DFT results

r2SCAN+rVV10 gives Cs3La2AcS6 (space group C2/m) an electron density of states mass of 1.3 m_e, an effective density of conduction states at 300 K of 3.8e+19 per cm³, a distance to the next conduction band of 0.39 eV, a hole mass of 1.8 m_e, a hole density of states mass of 6.2 m_e and an effective density of valence states at 300 K of 3.9e+20 per cm³.

r2SCAN+rVV10 predicts that strontium thioindate (SrIn2S4) (space group Fddd, orthorhombic) has an electron density of states mass of 0.30 m_e, an effective density of conduction states at 300 K of 4.2e+18 per cm³, a distance to the next conduction band of 0.49 eV, a hole mass of 1.2 m_e, a hole density of states mass of 2.2 m_e and an effective density of valence states at 300 K of 8.1e+19 per cm³.

r2SCAN+rVV10 gives C11H8Cl2N2OZn (space group C2/c, monoclinic) an electron density of states mass of 4.8 m_e, an effective density of conduction states at 300 K of 2.7e+20 per cm³, a distance to the next conduction band of 0.01 eV, a hole mass of 4.4 m_e, a hole density of states mass of 4.0 m_e and an effective density of valence states at 300 K of 2e+20 per cm³.

r2SCAN gives Mn3Sc3S8 (space group C2/m) an electron density of states mass of 2.6 m_e, an effective density of conduction states at 300 K of 1.1e+20 per cm³, a distance to the next conduction band of its spin of 1.11 eV, a hole mass of 2.7 m_e, a hole density of states mass of 3.9 m_e and an effective density of valence states at 300 K of 1.9e+20 per cm³.

r2SCAN gives Ba3CaTc2O9 (space group P-3m1, trigonal) an electron density of states mass of 5.0 m_e, an effective density of conduction states at 300 K of 2.8e+20 per cm³, a distance to the next conduction band of its spin of 0.03 eV, a hole mass of 2.9 m_e, a hole density of states mass of 7.5 m_e and an effective density of valence states at 300 K of 5.1e+20 per cm³.

r2SCAN+rVV10 predicts that C28H29ClCuN3O4 (space group P1, triclinic) has an electron density of states mass of 10 m_e, an effective density of conduction states at 300 K of 8.1e+20 per cm³, a distance to the next conduction band of 0.09 eV, a hole density of states mass of 20 m_e, an effective density of valence states at 300 K of 2.3e+21 per cm³ and a distance to the next valence band of 0.31 eV.

r2SCAN+rVV10 predicts that C9H14N2O2 (space group P2_1, monoclinic) has an electron density of states mass of 5.5 m_e, an effective density of conduction states at 300 K of 3.2e+20 per cm³, a distance to the next conduction band of 0.05 eV, a hole mass of 5.7 m_e, a hole density of states mass of 7.3 m_e and an effective density of valence states at 300 K of 5e+20 per cm³.

r2SCAN+rVV10 gives BiSbTe3 (space group P2_1/m, monoclinic) an electron density of states mass of 0.36 m_e, an effective density of conduction states at 300 K of 5.4e+18 per cm³, a distance to the next conduction band of 0.40 eV, a hole mass of 0.59 m_e, a hole density of states mass of 1.9 m_e and an effective density of valence states at 300 K of 6.4e+19 per cm³. Experimentally, BiSbTe3 (R-3m) has a hole mass of 0.14 m_e (single crystal, cyclotron mass, p-type metallic sample, Shubnikov-de Haas oscillations).

r2SCAN+rVV10 predicts that PbPo (space group Fm-3m) has an electron density of states mass of 0.30 m_e, an effective density of conduction states at 300 K of 4.2e+18 per cm³, a distance to the next conduction band of 0.75 eV, a hole mass of 0.15 m_e, a hole density of states mass of 0.53 m_e and an effective density of valence states at 300 K of 9.8e+18 per cm³.

r2SCAN predicts that SrRuF6 (space group C2, monoclinic) has an electron density of states mass of 31 m_e, an effective density of conduction states at 300 K of 4.3e+21 per cm³, a distance to the next conduction band of its spin of 0.00 eV, a hole density of states mass of 28 m_e, an effective density of valence states at 300 K of 3.7e+21 per cm³ and a distance to the next valence band of its spin of 0.03 eV.

r2SCAN+rVV10 predicts that RbAu2PS4 (space group I222, orthorhombic) has an electron density of states mass of 0.95 m_e, an effective density of conduction states at 300 K of 2.3e+19 per cm³, a distance to the next conduction band of 0.81 eV, a hole mass of 0.62 m_e, a hole density of states mass of 0.73 m_e and an effective density of valence states at 300 K of 1.6e+19 per cm³.

r2SCAN+rVV10 gives K4TlCl5 (space group Immm, orthorhombic) an electron density of states mass of 3.2 m_e, an effective density of conduction states at 300 K of 1.5e+20 per cm³, a distance to the next conduction band of 0.13 eV, a hole mass of 1.0 m_e, a hole density of states mass of 5.5 m_e and an effective density of valence states at 300 K of 3.2e+20 per cm³.

r2SCAN+rVV10 gives Tl2InPuCl8 (space group P2/m) an electron density of states mass of 9.5 m_e, an effective density of conduction states at 300 K of 7.4e+20 per cm³, a distance to the next conduction band of its spin of 0.11 eV, a distance to the conduction bottom of the other spin of 0.62 eV, a hole density of states mass of 19 m_e and an effective density of valence states at 300 K of 2.1e+21 per cm³.

r2SCAN+rVV10 gives Ca6Bi3P (space group C2/m, monoclinic) an electron density of states mass of 0.17 m_e, an effective density of conduction states at 300 K of 1.7e+18 per cm³, a distance to the next conduction band of 0.40 eV, a hole mass of 2.4 m_e, a hole density of states mass of 6.1 m_e and an effective density of valence states at 300 K of 3.7e+20 per cm³.

r2SCAN predicts that TlTa3O6(SeO3)2 (space group P-3m1, trigonal) has an electron density of states mass of 2.2 m_e, an effective density of conduction states at 300 K of 8.4e+19 per cm³, a distance to the next conduction band of 0.14 eV, a hole mass of 3.0 m_e, a hole density of states mass of 3.9 m_e and an effective density of valence states at 300 K of 1.9e+20 per cm³.

r2SCAN gives Na2Ga2SiS6 (space group Fdd2) an electron density of states mass of 0.39 m_e, an effective density of conduction states at 300 K of 6.2e+18 per cm³, a distance to the next conduction band of 0.28 eV, a hole mass of 1.4 m_e, a hole density of states mass of 1.3 m_e and an effective density of valence states at 300 K of 3.7e+19 per cm³.